r²SCAN gives Mg4RuGa5 (I4mm) a field gradient Vzz (Mg) of 1.39 ×10²¹ V/m², a field gradient's asymmetry (Mg) of 0.27, a quadrupole coupling size (Mg) of 6.68 MHz, a highest NQR line (Mg) of 1.98 MHz, a field gradient Vzz (Ru) of -3.68 ×10²¹ V/m² and a field gradient's asymmetry (Ru) of 0.00.
r²SCAN + spin-orbit coupling gives InSb2O4Br (#123) a valence spin splitting of 0.00 meV, a valence spin splitting coefficient α of 0.00 eV Å, a conduction spin splitting of 0.00 meV and a conduction spin splitting coefficient α of 0.00 eV Å.
r²SCAN+rVV10 with HSE06 band edges gives P4/mbm Nb3B2(110) on P3121 AlPO4(0001) (remark: this method failed a lab check: a barrier's change between two metals on one substrate) an electron barrier of 2.42 eV and a hole barrier of 5.42 eV.
r²SCAN gives LuCoGa5 (#123) a states at the Fermi level per eV per atom of its element (Lu 5d) of 0.28, a states at the Fermi level per eV per atom of its element (Lu 4f) of 0.004, a states at the Fermi level per eV per atom of its element (Co 3d) of 0.51, a states at the Fermi level per eV per atom of its element (Ga 4s) of 0.029 and a states at the Fermi level per eV per atom of its element (Ga 4p) of 0.16.
r²SCAN+rVV10 shifted to the HSE06 gap predicts that Se3S2 (Cc) has a computed onset above band gap of 0.16 eV, an onset of direct absorption at 10 per μm of 2.63 eV, a direct absorption at 589 nm of 0.00 per μm and an efficiency of an ideal solar cell 0.5 μm thick by direct absorption of 10.4 %.
r²SCAN+rVV10 gives P4_2/mnm V8N(100) deposited on Ia-3 Gd2O3(110) a shortest distance across of 2.02 Å and an interface dipole of 3.11 eV.
r²SCAN+rVV10 gives La6PtSe2S3 (C2/m) a unscreened plasma energy of free electrons of 2.24 eV, a least unscreened plasma energy over polarisations of 1.50 eV, a lowest plasmon of 11.75 eV, a plasmonic quality −ε1/ε2 at 633 nm of 0.51, a sunlight absorbed by an opaque piece of 51 % and a daylight through a 10 nm film of 76 %.
r²SCAN predicts that ZrIrSi (#62) has a magnetic moment of 0.00 μB per atom.
PBEsol on HSE06 bands + spin-orbit coupling predicts that p-type carriers in 6H-silicon carbide has a drift mobility at 300 K (a) of 140 cm²/(V s) and a drift mobility at 300 K (c) of 110 cm²/(V s).
GGA-PBEsol gives the (110) Ti3Co5Al2 surface (#123) (slab thickness = 4.1 Å) a density of states within about 0.2 eV of the Fermi level of 0.796 states/eV per atom and a largest spin moment on one atom of 0.000 μB.
HSE predicts that K2ZrSi3O9·H2O (P212121) has a computed least direct gap of 6.86 eV and a computed band gap with spin-orbit coupling of 6.81 eV.
r²SCAN+rVV10 predicts that TaBr4F6 (P21/c) has a field gradient Vzz (Ta) of -12.8 ×10²¹ V/m², a field gradient's asymmetry (Ta) of 0.50, a quadrupole coupling size (Ta) of 979 MHz and a highest NQR line (Ta) of 204 MHz.
r²SCAN gives MgHfN2 (#166) a mean longitudinal polar phonon of 79 meV.
HSE predicts that Ta2SiB (#194) has a formation energy of -0.64 eV per atom.
r²SCAN gives IrPd2Al8 (C2/m) a width of hyperbolic range of 0.00 eV and a mean interband ε2 from 800 to 2500 nm of 34.
r²SCAN + spin-orbit coupling predicts that mobile electrons in Sr3Al2Sn2 (#71) (remark: The undoped crystal's own electrons and holes change the coefficient by 10 μV/K or more up to 10²¹ per cm³ at 300 K, up to 10²¹ at 600 K and up to 10²¹ at 900 K, and the second set's often at heavier doping and lower temperature too. Those values hang on the overlap, and on giving electrons and holes the same relaxation time. r2SCAN can close a real gap. HSE06 gives these bands no gap) has a Seebeck coefficient at 300 K (doping 1e+18 per cm³) of -2 μV/K, a Seebeck coefficient at 300 K (doping 1e+19 per cm³) of -2 μV/K, a Seebeck coefficient at 300 K (doping 1e+20 per cm³) of -2 μV/K and a Seebeck coefficient at 300 K (doping 1e+21 per cm³) of -1 μV/K.